Computed values

[r²SCAN] Ta4CuGe [#97]: theoretical band gap Eg = 0.00 eV
[r²SCAN+U+rVV10] cesium vanadium trichloride [#194], calculated at 300 K: lattice thermal conductivity κL in the a direction = 0.84 W/(m·K), κL,b = 0.84 W/(m·K), κL along c = 3.9 W/(m·K)
[r²SCAN] Mo0.77Si0.23 metallic glass (remark: a learned potential made the glass): resistivity ρ at 300 K (Kubo-Greenwood) = 141 μΩ·cm
[r²SCAN+rVV10 with HSE06 band edges] SnS2/GeI2 van der Waals heterostructure (remark: this method failed a lab check: barrier for holes): valence band offset Ev(bottom layer) − Ev(top layer) = 1.094 eV